DFT results

CdO (Fm-3m, no. 225), (001)-oriented surface, 11.8-Å-thick slab by PBEsol+SOC → theoretical band gap 0.00 eV; vs lab value: bulk CdO (Fm-3m): optical gap 2.3 eV (direct)
Mg2S8TiY3 (R-3m, no. 166), temp. 300 K by r2SCAN → lattice thermal conductivity within one 100 nm grain (a) 3.6 W/(m K), lattice thermal conductivity within one 100 nm grain (b) 3.6 W/(m K), lattice thermal conductivity within one 100 nm grain (c) 3.4 W/(m K)
AsCsLiNa (P21/m, no. 11) by r2SCAN+rVV10 shifted to the HSE06 gap → theoretical onset above band gap 0.40 eV, onset of direct absorption at 10 per μm 2.19 eV, direct absorption at 589 nm 7.6 per μm, efficiency of an ideal solar cell 0.5 μm thick by direct absorption 25.4 %
BiCdClS2 (Pnma, no. 62) by r2SCAN → electron Frohlich coupling 1.71, electron polaron binding 48 meV, hole Frohlich coupling 4.24, hole polaron binding 125 meV, mean longitudinal polar phonon 28 meV
B2 AuEr, (111)-oriented surface, a half-occupied layer of Au termination above Er by r2SCAN → outer atoms move out from slab middle (Au) -0.39 Å
BiS3Sc (P21/m, no. 11), Fe_Sc defect by HSE06 → transition level above valence band (0/-1) 0.69 eV, transition level below conduction band (0/-1) 1.12 eV
α-SnO (P4/nmm), at 300 K by r2SCAN+rVV10 → median speed (heat carriers along the best direction) 2.1 km/s, median lifetime (heat carriers along the best direction) 11 ps
KMnCl3 (Pm-3m) by r2SCAN+U → shear modulus 18.6 GPa, Young's modulus 47.7 GPa, Poisson ratio 0.28, density 2.62 g/cm³, hydrostatic bulk modulus 36.2 GPa, universal anisotropy index 0.12; vs lab value: KMnCl3 (tetragonal perovskite): density 2.67 g/cm³ (flotation in toluene)
AgAlF6Zn (P-31c, no. 163), conduction-band electrons by r2SCAN+SOC → Seebeck coefficient at 600 K (doping 1e+18 per cm³) -502 μV/K, Seebeck coefficient at 600 K (doping 1e+19 per cm³) -306 μV/K, Seebeck coefficient at 600 K (doping 1e+20 per cm³) -133 μV/K
ScFe4Al (F-43m) by r2SCAN → colour CIELAB (L*) 79, colour CIELAB (a*) 0.00, colour CIELAB (b*) 4, colour CIELAB (C*) 4
rokühnite (FeCl2·2H2O) by r2SCAN+U+rVV10 → electron density of states mass 11 m_e, effective density of conduction states at 300 K 9.7e+20 per cm³, distance to the next conduction band of its spin 0.21 eV, hole mass 20 m_e, hole density of states mass 21 m_e, effective density of valence states at 300 K 2.4e+21 per cm³
La2O7Pt2 (Fd-3m, no. 227), conduction-band electrons by r2SCAN+SOC (remark: The undoped crystal's own electrons and holes change the coefficient by 10 μV/K or more up to 10¹⁸ per cm³ at 900 K, and the second set's often at heavier doping and lower temperature too. Those values hang on the gap, and on giving electrons and holes the same relaxation time. r2SCAN usually makes a gap too narrow. HSE06 gives these bands a gap of 2.43 eV) → Seebeck coefficient at 900 K (doping 1e+18 per cm³) -644 μV/K, Seebeck coefficient at 900 K (doping 1e+19 per cm³) -504 μV/K, Seebeck coefficient at 900 K (doping 1e+20 per cm³) -309 μV/K, Seebeck coefficient at 900 K (doping 1e+21 per cm³) -130 μV/K